Simulation summary

r2SCAN gives InPdTiZr (P4mm) an energy above the convex hull of 105 meV/atom, a crystal binding energy relative to isolated atoms of 4.65 eV/atom, a total DOS at the Fermi energy of 0.75 per eV per atom, an unrenormalized Sommerfeld coefficient γ0 of 7.12 mJ/(mol K²) and a mass per unit volume of 7.99 g/cm³.
r2SCAN gives BaAu2In2 (Pnma) an energy above the convex hull of 0.0 meV/atom, a crystal binding energy relative to isolated atoms of 3.39 eV/atom, a total DOS at the Fermi energy of 0.55 per eV per atom, an unrenormalized Sommerfeld coefficient γ0 of 6.50 mJ/(mol K²), a mass per unit volume of 9.63 g/cm³ and a ΔEf with SOC of -0.667 eV/atom.
r2SCAN predicts that CrSe6U2 (P21/c) has an energy above the convex hull of 44 meV/atom, a crystal binding energy relative to isolated atoms of 4.54 eV/atom, a total DOS at the Fermi energy of 0.42 per eV per atom, an unrenormalized Sommerfeld coefficient γ0 of 9.00 mJ/(mol K²), a mass per unit volume of 7.85 g/cm³ and a ΔEf with SOC of -1.260 eV/atom.
PBEsol+DMFT predicts that NiPdSnZr (F-43m) has a Sommerfeld coefficient γ of 5.244 mJ/(mol K²).
PBEsol+DMFT predicts that IrCo3Ni (Imm2) (-1% biaxial strain in the (010) plane) has a Sommerfeld coefficient γ of 50.05 mJ/(mol K²).
PBEsol+DMFT at 600 K with a fixed double counting predicts that C8Ti (P6/mmm) (double counting: fixed, bands: pbesol, kelvin: 600) has a minimum of the magnetic-ion character at the VBM and at the CBM (DMFT, 0 if gapless or if the gap is set by a wide band) of 0.00 % and an electronic heat capacity coefficient by DMFT of 24.3 mJ/(mol K²).
r2SCAN gives La6Rh2Sn (C2/m) an energy above the convex hull of 90 meV/atom, a crystal binding energy relative to isolated atoms of 4.78 eV/atom, a total DOS at the Fermi energy of 0.84 per eV per atom, an unrenormalized Sommerfeld coefficient γ0 of 17.82 mJ/(mol K²), a mass per unit volume of 7.22 g/cm³ and a ΔEf with SOC of -0.587 eV/atom.
r2SCAN gives Ca2Cu2MnPd5 (P4/mbm) an energy above the convex hull of 65 meV/atom, a crystal binding energy relative to isolated atoms of 4.04 eV/atom, a total DOS at the Fermi energy of 0.27 per eV per atom, an unrenormalized Sommerfeld coefficient γ0 of 6.3 mJ/(mol K²) and a mass per unit volume of 7.82 g/cm³.
r2SCAN+rVV10 predicts that amorphous C at 3.079 g/cm³ (remark: a learned potential made the glass) has a S_vib at T = 300 K of 0.438 k_B per atom and a zero-point energy (ZPE) of 170 meV/atom.
PBEsol+DMFT predicts that Al3Co4Ge (P4/mmm) has a Sommerfeld coefficient γ of 23.472 mJ/(mol K²).
harmonic phonons (r2SCAN+U, with PBEsol+U's Born charges) gives AlCuF5 (C2/c) an upper limit over lower limit of the lowest-frequency gap in the r2SCAN+U phonon spectrum (set to 1 without a gap) of 1, a zero-point energy (r2SCAN+U) of 62.4 meV/atom, a vibrational entropy at 298 K (r2SCAN+U) of 144.9 J/(mol K) and a harmonic lattice specific heat at T = 298 K at the r²SCAN+U level of 137.2 J/(mol K).
r2SCAN gives HfNZr3 (Pmn21) an energy above the convex hull of 17 meV/atom, a crystal binding energy relative to isolated atoms of 6.47 eV/atom, a total DOS at the Fermi energy of 0.61 per eV per atom, an unrenormalized Sommerfeld coefficient γ0 of 7.15 mJ/(mol K²), a mass per unit volume of 8.06 g/cm³ and a ΔEf with SOC of -0.826 eV/atom.
r2SCAN predicts that ordered CuIn0.5Ga0.5Se2 (I-4) has a CV,m at 50 K of 36.4 J/(mol K), a CV,m at 100 K of 68.8 J/(mol K), a CV,m at 200 K of 90.0 J/(mol K), a CV,m at 298 K of 95.2 J/(mol K), a CV,m at 600 K of 98.4 J/(mol K) and a CV,m at 1000 K of 99.2 J/(mol K).
PBEsol+DMFT predicts that a (001) film of Ag2Cu3Al (about 13 Å thick (on the ordered crystal's own axes), with Co for the outermost Ag) has a Sommerfeld coefficient γ of 46.746 mJ/(mol K²).
r2SCAN gives NbPdRhRu (Pmmm) an energy above the convex hull of 53 meV/atom, a crystal binding energy relative to isolated atoms of 5.92 eV/atom, a total DOS at the Fermi energy of 0.67 per eV per atom, an unrenormalized Sommerfeld coefficient γ0 of 6.28 mJ/(mol K²) and a mass per unit volume of 11.41 g/cm³.
r2SCAN predicts that AlNi2Y (Pmmn) has an energy above the convex hull of 37 meV/atom, a crystal binding energy relative to isolated atoms of 4.78 eV/atom, a total DOS at the Fermi energy of 0.61 per eV per atom, an unrenormalized Sommerfeld coefficient γ0 of 5.76 mJ/(mol K²) and a mass per unit volume of 5.80 g/cm³.
r2SCAN predicts that IrSe2Zr6 (P-62m) has an energy above the convex hull of 49 meV/atom, a crystal binding energy relative to isolated atoms of 6.06 eV/atom, a total DOS at the Fermi energy of 0.51 per eV per atom, an unrenormalized Sommerfeld coefficient γ0 of 10.89 mJ/(mol K²), a mass per unit volume of 8.26 g/cm³ and a ΔEf with SOC of -0.912 eV/atom.
r2SCAN predicts that Ca3BN3 (P63/m) has a CV,m at 50 K of 12.6 J/(mol K), a CV,m at 100 K of 47.6 J/(mol K), a CV,m at 200 K of 98.7 J/(mol K), a CV,m at 298 K of 126.0 J/(mol K), a CV,m at 600 K of 158.2 J/(mol K) and a CV,m at 1000 K of 168.0 J/(mol K).
r2SCAN predicts that ordered LiMg0.5Hg1.5 (P4/mmm) has an energy above the convex hull of 0.0 meV/atom, a crystal binding energy relative to isolated atoms of 1.38 eV/atom, a total DOS at the Fermi energy of 0.27 per eV per atom, an unrenormalized Sommerfeld coefficient γ0 of 1.95 mJ/(mol K²), a mass per unit volume of 9.44 g/cm³ and a ΔEf with SOC of -0.377 eV/atom.
r2SCAN predicts that As3MgNi5 (Cmcm) has an energy above the convex hull of 46 meV/atom, a crystal binding energy relative to isolated atoms of 4.03 eV/atom, a total DOS at the Fermi energy of 0.47 per eV per atom, an unrenormalized Sommerfeld coefficient γ0 of 9.90 mJ/(mol K²) and a mass per unit volume of 7.00 g/cm³.
r2SCAN+rVV10 gives As3Na3Sn (Cm) an energy above the convex hull of 49 meV/atom, a crystal binding energy relative to isolated atoms of 2.72 eV/atom, a total DOS at the Fermi energy of 0.06 per eV per atom, an unrenormalized Sommerfeld coefficient γ0 of 0.98 mJ/(mol K²), a mass per unit volume of 3.88 g/cm³ and a ΔEf with SOC of -0.423 eV/atom.
r2SCAN predicts that AuGaSb (P-1) has an energy above the convex hull of 121 meV/atom, a crystal binding energy relative to isolated atoms of 2.99 eV/atom, a total DOS at the Fermi energy of 0.30 per eV per atom, an unrenormalized Sommerfeld coefficient γ0 of 2.16 mJ/(mol K²), a mass per unit volume of 9.48 g/cm³ and a ΔEf with SOC of -0.063 eV/atom.
r2SCAN gives La5Mg4Al (P4/mmm) an energy above the convex hull of 17 meV/atom, a crystal binding energy relative to isolated atoms of 3.19 eV/atom, a total DOS at the Fermi energy of 0.79 per eV per atom, an unrenormalized Sommerfeld coefficient γ0 of 18.6 mJ/(mol K²) and a mass per unit volume of 4.42 g/cm³.
r2SCAN+rVV10 gives LiRbSb2Sn (I-4m2) an energy above the convex hull of 0.0 meV/atom, a crystal binding energy relative to isolated atoms of 2.76 eV/atom, a total DOS at the Fermi energy of 0.017 per eV per atom, an unrenormalized Sommerfeld coefficient γ0 of 0.20 mJ/(mol K²), a mass per unit volume of 4.81 g/cm³ and a ΔEf with SOC of -0.461 eV/atom.
When Co2Sc (Fd-3m) is measured, the band gap is 0 eV (MgCu2 type, a metal, no gap) and the Sommerfeld coefficient is 18.39 mJ/(mol K²) (zero field, at 0 K, low-temperature heat capacity). PBEsol+DMFT at 600 K with a fixed double counting, paramagnetic gives Co2Sc (Fd-3m) a computed paramagnetic-phase band gap from dynamical mean-field theory of 0.0 eV, a DMFT quasiparticle mass enhancement m*/mb of 1.52, a coefficient of the T-linear electronic heat capacity per formula unit in DMFT of 11.1 mJ/(mol K²), a maximum root-mean-square z component of the instantaneous local moment in DMFT of 1.48 Bohr magnetons and a maximum persistent local magnetic moment along one axis in the paramagnetic state (DMFT) of 0.32 Bohr magnetons.
PBEsol+DMFT predicts that NbSe (P-6m2) has a Sommerfeld coefficient γ of 4.352 mJ/(mol K²).
r2SCAN predicts that InNi2Tm2 (Cmmm) has an energy above the convex hull of 0.0 meV/atom, a total DOS at the Fermi energy of 0.49 per eV per atom, an unrenormalized Sommerfeld coefficient γ0 of 5.75 mJ/(mol K²) and a mass per unit volume of 9.80 g/cm³.
r2SCAN predicts that CoCuInTi (F-43m) has an energy above the convex hull of 62 meV/atom, a crystal binding energy relative to isolated atoms of 4.10 eV/atom, a total DOS at the Fermi energy of 0.44 per eV per atom, an unrenormalized Sommerfeld coefficient γ0 of 4.16 mJ/(mol K²) and a mass per unit volume of 8.11 g/cm³.
PBEsol+DMFT gives a (100) surface slab of AsPdRh (thickness: approx. 8 Å, indexing: ordered cell, substitution: Co for outermost Rh) a Sommerfeld coefficient γ of 6.468 mJ/(mol K²).
PBEsol+DMFT predicts that NiSiTa (P-62m) has a Sommerfeld coefficient γ of 5.142 mJ/(mol K²).
r2SCAN predicts that Sc3O2F5 (Pnma) has a CV,m at 50 K of 17 J/(mol K), a CV,m at 100 K of 72 J/(mol K), a CV,m at 200 K of 158 J/(mol K), a CV,m at 298 K of 198 J/(mol K), a CV,m at 600 K of 235 J/(mol K) and a CV,m at 1000 K of 244 J/(mol K).
r2SCAN gives N2RhTi4 (Cmcm) an energy above the convex hull of 31 meV/atom, a crystal binding energy relative to isolated atoms of 6.22 eV/atom, a total DOS at the Fermi energy of 0.41 per eV per atom, an unrenormalized Sommerfeld coefficient γ0 of 6.79 mJ/(mol K²) and a mass per unit volume of 6.23 g/cm³.